Computed values

r2SCAN shifted to the HSE06 gap gives Ca2BiScO6 [P21/c] a long-wavelength limit of the optical refractive index n$_∞$ of 2.03, an optical permittivity ε$_{opt}$ of 4.12, a n at 589 nm of 2.09, a long-wavelength birefringence of 0.015, a birefringence Δn at 589 nm of 0.015 and an Abbe number of 23.
r2SCAN+U shifted to the HSE06 gap gives Br$_5$K$_2$U [No. 62] a long-wavelength limit of the optical refractive index n$_∞$ of 1.82, an optical permittivity ε$_{opt}$ of 3.33, a n at 589 nm of 1.87, a long-wavelength birefringence of 0.018, a birefringence Δn at 589 nm of 0.027 and an Abbe number of 21.
r2SCAN+U+rVV10 shifted to the HSE06 gap gives CoSeO₄·5H₂O [P1̄] a long-wavelength limit of the optical refractive index n$_∞$ of 1.60, an optical permittivity ε$_{opt}$ of 2.56, a n at 589 nm of 1.62, a long-wavelength birefringence of 0.017, a birefringence Δn at 589 nm of 0.018 and an Abbe number of 54.
r2SCAN+U shifted to the HSE06 gap gives Mn$_6$O$_{16}$Zn$_3$ [No. 4] a long-wavelength limit of the optical refractive index n$_∞$ of 2.78, an optical permittivity ε$_{opt}$ of 7.72, a n at 589 nm of 1.40, a long-wavelength birefringence of 0.194, a birefringence Δn at 589 nm of 0.455 and an absorption threshold for vertical transitions at α = 1 μm⁻¹ of 1.49 eV.